{"compound": "Ti5Ru6", "space_group": "Immm", "system": "biaxial ε_∥ = +1%, (100) plane", "method": "r2SCAN", "longest distance from Ru to its first shell of neighbours [Å]": 3.075, "strain normal to the (100) plane [%]": -0.963}